Computed values

Crystal & Space group & Theory & Remark & Result \\
\hline
Ni$_5$MnPtFe & P4/mmm & hybrid DFT (HSE06) & another spin order may be lower & magnetic moment 11.49 μB per formula unit \\
FeSe$_2$ & P6$_3$/mmc & revTPSS & another spin order may be lower & total magnetic moment 1.90 μB per formula unit \\
Be$_3$Ni$_4$Si & R-3m & DFT (r2SCAN) & - & magnetic moment 0.00 μB per formula unit \\
Na1 O5 Si1 V1 & Cc, No. 9 & DFT (r2SCAN) & - & total magnetic moment 0.00 μB per formula unit \\
Li$_2$GeO$_3$ & P2$_1$/c & DFT-PBEsol & - & magnetic moment per formula unit 0.00 μB \\
NiScBN & P4/nmm & DFT (r2SCAN) & - & net magnetic moment 0.00 μB/formula unit \\
Cs3Au3Bi2 & Cmcm & DFT (r2SCAN) & - & total magnetic moment per formula unit 0.00 μB \\
Na$_2$Th$_8$C$_5$N$_{18}$ & R-3m & DFT (r2SCAN) & - & magnetic moment 0.00 μB per formula unit \\
Ti$_2$Ca$_3$O$_7$ & Cmc2$_1$ & HSEsol & - & net magnetic moment 0.00 μB per formula unit \\
Bi$_3$CuLa$_5$ & P6$_3$/mcm & r2SCAN+rVV10 & - & net moment 2.53 μB/formula unit \\
Au6In2Ga & P-62m & DFT (r2SCAN) & - & net moment per formula unit 0.00 μB \\
RuHfSr$_2$O$_6$ & P4/mmm & DFT (r2SCAN) & doubtful; another spin order may be lower & total magnetic moment 2.10 μB/formula unit \\
FeNiZn2 & P4/mmm & PBEsol+SOC & - & net moment 2.26 μB/formula unit \\
HfNpPa$_2$Bi$_2$O$_{12}$ & Pm & hybrid DFT (HSE06) & the magnetic order is undecided & total spin moment 3.00 μB/formula unit \\
PdK$_2$F$_5$ & P4/mmm & DFT (r2SCAN) & - & total magnetic moment 0.00 μB/formula unit \\
Bi3Al5O12 & Ia-3d & hybrid DFT (HSE06) & - & magnetic moment 0.00 μB per formula unit \\
FeMn$_2$AgO$_6$ & C2/m & r2SCAN+U & - & total magnetic moment 0.00 μB per formula unit \\
Ca2CoF6 & P21/c & r2SCAN+U & - & magnetic moment per formula unit 3.00 μB \\
Ni$_2$W$_4$C & Fd-3m & DFT-PBE & - & total magnetic moment 0.00 μB per formula unit \\
InCdLiO$_3$ & C2/c & DFT (r2SCAN) & - & total spin moment 0.00 μB per formula unit \\
AgMgVO4 & Pnma & DFT (r2SCAN) & - & magnetic moment per formula unit 0.00 μB \\
Ni2VTaO6 & R3 & DFT-PBEsol & another spin order may be lower & total spin moment 1.80 μB per formula unit \\
wurtsalt ZrZnN$_2$ & P3m1 & DFT (r2SCAN) & - & magnetic moment 0.00 μB/formula unit \\
Rh$_6$Mn$_4$InLi & I4/mmm & v2-sregTM & another spin order may be lower & total magnetic moment 15.78 μB per formula unit \\
Ba3Ni4Pb4 & I-43m & DFT-PBE & another spin order may be lower & total magnetic moment 1.77 μB per formula unit \\
In2Ga4O9 & P-3c1 & r2SCAN+rVV10 & - & net moment per formula unit 0.00 μB \\
AlRh$_5$Sc$_2$B$_2$ & P4/mmm & DFT (r2SCAN) & - & magnetic moment 0.00 μB per formula unit \\
Ta$_3$Sr$_2$Cs$_3$O$_{10}$ & I4/m & r2SCAN+rVV10 & - & magnetic moment per formula unit 0.00 μB \\
Cu$_4$Co & P-1 & DFT-PBE & - & net magnetic moment 0.00 μB/formula unit \\
InIrMn$_2$ & P4/mmm & DFT (r2SCAN) & - & magnetic moment 0.00 μB/formula unit \\
AlZrCo$_2$ & Fm-3m & DFT (r2SCAN) & - & net moment per formula unit 0.00 μB \\
PaLaB$_4$C$_2$ & R-3m & DFT (r2SCAN) & - & total spin moment per formula unit 0.00 μB \\